When parkerite-type Rh<sub>3</sub>Bi<sub>2</sub>S<sub>2</sub> is calculated with r2SCAN+rVV10, for its lowest face, the surface energy is 0.39 J/m² and the Φ is 4.59 eV.